{"formula": "TaVO5 (100) covered by scandium monoselenide (100)", "xc": "r2SCAN+rVV10", "shortest distance across the interface [Å]": 1.94, "dipole-induced potential shift at the interface [eV]": -2.66}
{"formula": "rubidium azide (112) covered by silver (100)", "xc": "r2SCAN+rVV10", "shortest distance across the interface [Å]": 2.39, "dipole-induced potential shift at the interface [eV]": 1.53}
{"formula": "magnesium fluoride (110) covered by Mo2GaC (10-10)", "xc": "r2SCAN+rVV10", "shortest distance across the interface [Å]": 2.31, "dipole-induced potential shift at the interface [eV]": 0.496}
{"formula": "zinc pyrovanadate (110) covered by antimony (01-15)", "xc": "r2SCAN+rVV10", "shortest distance across the interface [Å]": 2.71, "dipole-induced potential shift at the interface [eV]": -0.99}
{"formula": "RbErS2 (0001) covered by copper (111)", "xc": "r2SCAN+rVV10", "shortest distance across the interface [Å]": 3.33, "dipole-induced potential shift at the interface [eV]": 3.00}
{"formula": "germanium (111) covered by osmium (0001), fit 3", "xc": "r2SCAN+rVV10", "shortest distance across the interface [Å]": 2.47, "dipole-induced potential shift at the interface [eV]": 0.311}
{"formula": "Fm-3m Pt(110) on I-42d CuGaSe2(110)", "xc": "r2SCAN+rVV10", "shortest distance across the interface [Å]": 2.39, "dipole-induced potential shift at the interface [eV]": 0.593}
{"formula": "Cmcm BaPd(010) on Fd-3m C(110)", "xc": "r2SCAN+rVV10", "shortest distance across the interface [Å]": 2.72}
{"formula": "SrBiO3 (10-1) covered by tantalum arsenide (101)", "xc": "r2SCAN+rVV10", "shortest distance across the interface [Å]": 1.91, "dipole-induced potential shift at the interface [eV]": 0.58}
{"formula": "silicon (100) covered by iron platinum (001)", "xc": "r2SCAN+rVV10", "shortest distance across the interface [Å]": 2.42, "dipole-induced potential shift at the interface [eV]": 0.0873}
{"formula": "lutetium nitride (100) covered by trigonal germanium dioxide (10-11)", "xc": "r2SCAN+rVV10", "shortest distance across the interface [Å]": 1.90}
{"formula": "arsenic triselenide (010) covered by niobium phosphide (101)", "xc": "r2SCAN+rVV10", "shortest distance across the interface [Å]": 2.36, "dipole-induced potential shift at the interface [eV]": -0.279}
{"formula": "Fm-3m Al(111) on C2/m Zn2V2O7(110)", "xc": "r2SCAN+rVV10", "shortest distance across the interface [Å]": 1.80, "dipole-induced potential shift at the interface [eV]": -1.00}
{"formula": "I-42m Cu2CdSnTe4(101) on R-3c InF3(01-12)", "xc": "r2SCAN+rVV10", "shortest distance across the interface [Å]": 2.07, "dipole-induced potential shift at the interface [eV]": -1.30}
{"formula": "Sr3P4 (100) covered by zinc telluride (110)", "xc": "r2SCAN+rVV10", "shortest distance across the interface [Å]": 2.30}
{"formula": "P4/mmm TiAl(101) on P3121 GaPO4(0001)", "xc": "r2SCAN+rVV10", "shortest distance across the interface [Å]": 1.97, "dipole-induced potential shift at the interface [eV]": -1.00}